Simulation summary

According to PET-OMat-S (machine-learned potential), Tl₂BaCd₂Se₄ (C2/m) has a cell volume of 604.8 Å³ and a number of atoms in the cell of 18.
At the DFT-r2SCAN level, KNa₂O(OH) (I4mm) shows a cell volume (12 atoms) of 159.0 Å³.
According to PET-OMat-S (machine-learned potential), FeCoO₂ (P3m1) (remark: doubtful: it relaxed to a cell whose proportions differ from the given one's by over 8%) has a cell volume (12 atoms) of 122.9 Å³.
At the DFT-PBEsol level, Mn₂IrCo₂PdGa₂ (P4̄m2) shows a cell volume (Z = 1) of 101.2 Å³ and a volume per atom of 12.65 Å³.
At the DFT-r2SCAN level, LiPd2Pb (Fm-3m) shows a cell volume of 266.1 Å³, a number of atoms in the cell of 16 and a volume per atom of 16.63 Å³.
According to DFT-PBEsol, BaSrAs (I4/mmm) has a cell volume of 393.5 Å³ and a number of atoms in the cell of 12.
According to r²SCAN+rVV10, MnCrTe2I (Pnma) has a cell volume (Z = 4) of 548.2 Å³ and a volume per atom of 27.41 Å³.
According to RPBE, In₄PAs₃ (Pm) has a cell volume of 238.2 Å³ and a number of formula units Z of 1.
According to DFT-r2SCAN, RhGe (Pnma) has a cell volume (8 atoms) of 120.9 Å³ and a volume per atom of 15.11 Å³.
According to rVV10, NbMn₂Te₆ (C2/m) has a cell volume (18 atoms) of 478.7 Å³.
According to DFT-PBEsol, SiSn (Imm2) has a cell volume of 226.2 Å³ and a number of atoms in the cell of 8.
According to DFT-r2SCAN, alpha-TeO2 (P41212) has a cell volume (Z = 4) of 179.2 Å³.
According to DFT-r2SCAN, Al₃InN₄ (Cm) has a cell volume of 185.8 Å³, a number of atoms in the cell of 16 and a volume per atom of 11.61 Å³.
At the SevenNet-l3i5 (machine-learned potential) level, Ba₃La₄S₉ (R3) shows a cell volume (hexagonal axes) of 1561 Å³, a number of formula units Z of 3 and a volume per atom of 32.52 Å³.
At the HSEsol level, PbMg7Cd16Se16S8 (Pm) shows a cell volume (Z = 1) of 1269 Å³.
According to GFN1-xTB (tight binding), Ge₉Si₇ (Pm) has a cell volume (16 atoms) of 371.3 Å³.